With DFT (r2SCAN), we obtain for cubic TaW (Fd-3m, No. 227) a magnetic moment per formula unit of 0.00 μB. Calculations on monoclinic Ni4Ag (C2/m, No. 12) with hybrid DFT (HSE06) (remark: another spin order may be lower) yield a magnetic moment per formula unit of 3.49 μB. With r2SCAN+rVV10, we obtain for rhombohedral MgCN2 (R-3m, No. 166) a magnetic moment per formula unit of 0.00 μB. With r2SCAN+rVV10, we obtain for KPdAs2 (P2/m) a magnetic moment per formula unit of 0.00 μB. Calculations on monoclinic SnTeO4F2 (P21/c, No. 14) with r2SCAN+rVV10 yield a magnetic moment per formula unit of 0.00 μB. With r2SCAN+rVV10, we obtain for 6H-RbMgCl3 (P63/mmc, No. 194) a magnetic moment per formula unit of 0.00 μB. With hybrid DFT (HSE06), we obtain for orthorhombic AlNbO4 (Cmmm, No. 65) a magnetic moment per formula unit of 0.00 μB. Calculations on rhombohedral Sc4Co2Ir (R-3m, No. 166) with DFT (r2SCAN) yield a magnetic moment per formula unit of 0.00 μB. With DFT (r2SCAN), we obtain for ScTi4N4 (I4/m) a magnetic moment per formula unit of 0.00 μB. Calculations on tetragonal PdF2 (I4/m, No. 87) with DFT (r2SCAN) yield a magnetic moment per formula unit of 0.00 μB. Calculations on monoclinic Co2OTe (P21/m, No. 11) with PBE+U yield a magnetic moment per formula unit of 0.00 μB. With DFT (r2SCAN), we obtain for hexagonal BiOF (P63mc, No. 186) a magnetic moment per formula unit of 0.00 μB.